Crystal & Case & Theory & Remark & n-type PF_max (averaged over directions, model fitted to full electron-phonon matrix elements) [μW/(cm K²)] \\
\hline
1T-GeS$_2$ & carriers: electrons & a model fitted to full electron-phonon transport (PBEsol, on bands fitted to HSE06's) & not converged & 19 \\